Q: What does r²SCAN + spin-orbit coupling give for stannite-type CuZn₂InS₄ (remark: The undoped crystal's own electrons and holes change the coefficient by 10 μV/K or more up to 10¹⁸ per cm³ at 900 K, and the second set's often at heavier doping and lower temperature too. Those values hang on the gap, and on giving electrons and holes the same relaxation time. r2SCAN usually makes a gap too narrow. HSE06 gives these bands a gap of 2.04 eV)?
A: The undoped conductivity over relaxation time (900 K) is 0.0065 ×10¹⁸ per Ω m s.

Task: estimate the HSE06 + spin-orbit coupling result for Zr2NiRuSb2 (I-42d).
Answer: undoped conductivity over relaxation time (a, 600 K) 0.0018 ×10¹⁸ per Ω m s, undoped conductivity over relaxation time (a, 900 K) 0.060 ×10¹⁸ per Ω m s, undoped conductivity over relaxation time (c, 600 K) 0.0012 ×10¹⁸ per Ω m s and undoped conductivity over relaxation time (c, 900 K) 0.036 ×10¹⁸ per Ω m s

Task: estimate the HSE06 + spin-orbit coupling result for CdInAsS (#160).
Answer: undoped conductivity over relaxation time (a, 600 K) 0.0012 ×10¹⁸ per Ω m s, undoped conductivity over relaxation time (a, 900 K) 0.031 ×10¹⁸ per Ω m s, undoped conductivity over relaxation time (c, 600 K) 0.00076 ×10¹⁸ per Ω m s and undoped conductivity over relaxation time (c, 900 K) 0.020 ×10¹⁸ per Ω m s

Q: What does HSE06 + spin-orbit coupling give for Cu₂GeO₃ (#44)?
A: The undoped conductivity over relaxation time (900 K) is 0.0037 ×10¹⁸ per Ω m s.

Task: estimate the r²SCAN + spin-orbit coupling result for Ag₂In₂Te₃S (#5) (remark: The undoped crystal's own electrons and holes change the coefficient by 10 μV/K or more up to 10¹⁸ per cm³ at 600 K and up to 10¹⁹ at 900 K, and the second set's often at heavier doping and lower temperature too. Those values, of which some even have their sign reversed, hang on the gap, and on giving electrons and holes the same relaxation time. r2SCAN usually makes a gap too narrow. HSE06 gives these bands a gap of 0.94 eV).
Answer: undoped conductivity over relaxation time (best conducting, 300 K) 4.6e-05 ×10¹⁸ per Ω m s, undoped conductivity over relaxation time (best conducting, 600 K) 0.022 ×10¹⁸ per Ω m s, undoped conductivity over relaxation time (best conducting, 900 K) 0.22 ×10¹⁸ per Ω m s, undoped conductivity over relaxation time (second, 300 K) 3.2e-05 ×10¹⁸ per Ω m s, undoped conductivity over relaxation time (second, 600 K) 0.016 ×10¹⁸ per Ω m s and undoped conductivity over relaxation time (second, 900 K) 0.17 ×10¹⁸ per Ω m s

Task: estimate the r²SCAN + spin-orbit coupling result for BaSrAuSb (#216) (remark: The undoped crystal's own electrons and holes change the coefficient by 10 μV/K or more up to 10¹⁹ per cm³ at 900 K, and the second set's often at heavier doping and lower temperature too. Those values hang on the gap, and on giving electrons and holes the same relaxation time. r2SCAN usually makes a gap too narrow. HSE06 gives these bands a gap of 0.85 eV).
Answer: undoped conductivity over relaxation time (600 K) 0.010 ×10¹⁸ per Ω m s and undoped conductivity over relaxation time (900 K) 0.25 ×10¹⁸ per Ω m s

Task: estimate the r²SCAN + spin-orbit coupling result for Sn₅TeSe₄ (#12) (remark: The undoped crystal's own electrons and holes change the coefficient by 10 μV/K or more up to 10¹⁸ per cm³ at 300 K, up to 10¹⁹ at 600 K and up to 10²⁰ at 900 K, and the second set's often at heavier doping and lower temperature too. Those values, of which some even have their sign reversed, hang on the gap, and on giving electrons and holes the same relaxation time. r2SCAN usually makes a gap too narrow. HSE06 gives these bands a gap of 0.14 eV).
Answer: undoped conductivity over relaxation time (300 K) 0.34 ×10¹⁸ per Ω m s, undoped conductivity over relaxation time (600 K) 3.7 ×10¹⁸ per Ω m s and undoped conductivity over relaxation time (900 K) 10 ×10¹⁸ per Ω m s

Q: What does r²SCAN + spin-orbit coupling give for K₄CdAs₂ (#166) (remark: The undoped crystal's own electrons and holes change the coefficient by 10 μV/K or more up to 10¹⁹ per cm³ at 900 K, and the second set's often at heavier doping and lower temperature too. Those values, of which some even have their sign reversed, hang on the gap, and on giving electrons and holes the same relaxation time. r2SCAN usually makes a gap too narrow. HSE06 gives these bands a gap of 1.28 eV)?
A: The undoped conductivity over relaxation time (a, 600 K) is 0.00067 ×10¹⁸ per Ω m s, the undoped conductivity over relaxation time (a, 900 K) is 0.029 ×10¹⁸ per Ω m s, the undoped conductivity over relaxation time (c, 600 K) is 0.00086 ×10¹⁸ per Ω m s and the undoped conductivity over relaxation time (c, 900 K) is 0.038 ×10¹⁸ per Ω m s.